Simulation summary

## Rh$_{8}$Ni in I4/mmm, No. 139, (001)-oriented surface, d$_{slab}$ = 7.5 Å
vdW-DF3-opt2 results
remark: doubtful: it includes the strain energy of another functional's geometry
surface formation energy: 2.78 J m-2

## Ba$_{2}$TiO$_{4}$ (barium orthotitanate) in P2$_{1}$/c, No. 14, (001)-oriented surface, Ba-terminated, with O beneath
r2SCAN results
surface formation energy: 0.65 J m-2

## Ag3Sn in P63/mmc, (0001) surface, 9.5 Å film
r2SCAN results
surface formation energy: 0.69 J m-2

## HfAl$_{2}$Ge in I4/mmm, No. 139, (112)-oriented surface
r2SCAN results
surface formation energy: 1.09 J m-2

## RhZn$_{8}$ in I4/mmm, No. 139, (110)-oriented surface, d$_{slab}$ = 11.5 Å
vdW-DF-cx results
remark: doubtful: it includes the strain energy of another functional's geometry
surface formation energy: 1.34 J m-2

## Co$_{3}$Ni$_{2}$Ag in P$\bar{6}$m2, No. 187, (11$\bar{2}$0)-oriented surface, d$_{slab}$ = 7.6 Å
HISS results
remark: doubtful: it includes the strain energy of another functional's geometry
surface formation energy: 0.86 J m-2

## Co$_{4}$PdNi in P3m1, No. 156, (11$\bar{2}$0)-oriented surface, d$_{slab}$ = 6.3 Å
PET-OMat-S (machine-learned potential) results
surface formation energy: 2.15 J m-2

## CrB-type niobium monoboride in Cmcm, No. 63, (010)-oriented surface, Nb-terminated, with B beneath
r2SCAN results
surface formation energy: 3.46 J m-2

## Cs2CdSe3 in Cc, (031) surface
r²SCAN+rVV10 results
surface formation energy: 0.30 J m-2

## MoO$_{3}$ (molybdenum trioxide) in Pbcn, No. 60, (10$\bar{1}$)-oriented surface
r2SCAN results
remark: perhaps lowered by a distortion
surface formation energy: 0.50 J m-2

## Fe$_{2}$Zn in P$\bar{3}$m1, No. 164, (10$\bar{1}$1)-oriented surface
r²SCAN+rVV10 results
surface formation energy: 2.33 J m-2

## Zr$_{2}$NiSi$_{2}$ in C2/m, No. 12, (010)-oriented surface, d$_{slab}$ = 7.7 Å
LDA results
remark: doubtful: it includes the strain energy of another functional's geometry
surface formation energy: 2.65 J m-2

## Sb$_{2}$TeSe$_{2}$ in Pnma, No. 62, (301)-oriented surface
r²SCAN+D4 results
surface formation energy: 0.20 J m-2

## SrPdP in P6$_{3}$/mmc, No. 194, (10$\bar{1}$0)-oriented surface, terminated by P (out of PdP), with Pd (out of PdP) and 2 Sr beneath
r2SCAN results
surface formation energy: 1.24 J m-2

## rutile vanadium dioxide, (100)-oriented surface, d$_{slab}$ = 9.1 Å
PBEsol results
surface formation energy: 0.71 J m-2

## La$_{3}$Al$_{2}$ in Immm, No. 71, (013)-oriented surface
r2SCAN results
surface formation energy: 0.93 J m-2